| crystal | symmetry | functional | result | observed |
|---|---|---|---|---|
| B2P2N2Br4Cl6 | Cmce | r2SCAN+rVV10 | hull distance 53 meV/atom; E_coh per atom 3.48 eV per atom; crystallographic density D_x 2.71 g/cc | B2P2N2Br4Cl6 (orthorhombic): density = 2.624 g/cm³ (X-ray density) |
| V3Ga3Al2 intermetallic | Pmmm | DFT (r2SCAN) | mean density of states in a window of roughly ±0.2 eV centred on E_F 0.673 states/eV per atom; isotropic shear modulus μ (Hill approximation) 72.34 GPa; modulus of elasticity (Hill average) 185.7 GPa; Poisson's ratio ν_H in the Hill approximation 0.283; polycrystalline longitudinal sound velocity 6.261 km/s; isotropic aggregate V_S 3.441 km/s | - |
| Rb3GdSi2O7 | P63/mmc | DFT (r2SCAN) | EFG tensor eigenvalue V_zz for Gd 0.41 ×10²¹ V/m²; asymmetry parameter of the electric field gradient at Gd 0.00; magnitude of the Gd quadrupole coupling constant 12.7 MHz; highest pure quadrupole resonance frequency of gadolinium 6.33 MHz; EFG tensor eigenvalue V_zz for Si 2.71 ×10²¹ V/m²; asymmetry parameter of the electric field gradient at Si 0.00 | - |
| La2Zn7In intermetallic | P-4m2 | DFT (r2SCAN) | superconducting gap Δ 0.37 meV; relative width of the superconducting gap distribution 35 %; London penetration depth λ_L 56 nm; coherence length 170 nm; phonon-enhanced Sommerfeld coefficient 24 mJ/(K² mol of formula units); N_↑(E_F) + N_↓(E_F) 0.61 per eV per atom | - |